1. SrSnTeO6 (P312), O vacancy: DD-RSH-CAM (remark: further charges may be stable) (2+/1+) double donor level above the valence band 3.55 eV, (2+/1+) double donor level below the conduction band 3.09 eV, (1+/0) donor level above the valence band 3.91 eV, (1+/0) donor level below the conduction band 2.73 eV
2. cubic MgYCu2 (Fm-3m): PET-OMAD-S (machine-learned potential) (remark: without LO-TO splitting) ω_max(Γ) 236 cm-1